Calculated properties

Al4 As4 Ga1 P1 (space group Imm2)
functional: PBEsol
formation energy: -0.43 eV/atom

dinickel germanide/N-terminated diamond(100)
functional: r2SCAN with HSE06 band edges
remark: this method failed its lab check
n-SBH: 2.83 eV
p-SBH: 2.47 eV

Ga4 Ti3 Zn1 (space group Pmna)
functional: r2SCAN
V/N: 15.4 A^3/atom

a-Si0.74Y0.15Ca0.11O0.76N0.7
functional: r2SCAN+rVV10
remark: a learned potential made the glass
glass-limit thermal conductivity at 300 K from Cahill's formula: 1.3 W/m·K
Cahill-Pohl minimum thermal conductivity at high temperature: 1.6 W/m·K
longitudinal sound velocity: 7.20 km/s
S-wave velocity: 4.03 km/s

Ag1 Cu1 Si1 Te4 Zn1 (space group I-4), P-for-Si substitution
functional: r2SCAN+rVV10 with HSE06 band edges
unpaired-spin count for q = +1: 0.00
unpaired-spin count for q = 0: 1
unpaired-spin count for q = -1: 0.00

In1 Se1 (space group R-3m)
functional: LDA
lowest ω_opt(Γ) (< 0 if imaginary): 39.63 cm-1

As2 Ca6 N1 P1 (space group P21/c)
functional: r2SCAN+rVV10
me*: 0.40 m₀

Au4 Ba7 Rh1 (space group Cm)
functional: r2SCAN
Ba 5d PDOS at EF (states/eV/Ba atom): 0.73
Rh 4d PDOS at EF (states/eV/Rh atom): 0.11
Au 5d PDOS at EF (states/eV/Au atom): 0.021

KLiMnO2 (space group C2/m), spins ferromagnetic
functional: HISS
computed electronic band gap: 3.12 eV

Ru2 Sn7 Y3 (space group Cmmm)
functional: r2SCAN
Y 4d PDOS at EF (states/eV/Y atom): 0.64
Ru 4d PDOS at EF (states/eV/Ru atom): 0.87
Sn 5s PDOS at EF (states/eV/Sn atom): 0.067
Sn 5p PDOS at EF (states/eV/Sn atom): 0.32

Cu1 La1 Y1 Zn1 (space group P4mm)
functional: r2SCAN
wavelength of the dip in reflectivity: 550 nm
reflectance R(λ_dip): 50 %

As1 B4 P1 Sb2 (space group Pmm2), pressure: 4 GPa
functional: rSCAN
computed minimum direct energy gap: 0.350 eV